Calculated properties

a-Ge23Te77 (at.%) by r2SCAN+D3 (remark: a learned potential made the glass) → theoretical electronic band gap ignoring tail states 0.877 eV
a-Ge11.5As24Se36.8S27.7 (at.%) by HSE06 (remark: a learned potential made the glass) → theoretical electronic band gap ignoring tail states 2.57 eV
amorphous As14Si10Te76 by HSE06 (remark: a learned potential made the glass) → theoretical electronic band gap ignoring tail states 1.39 eV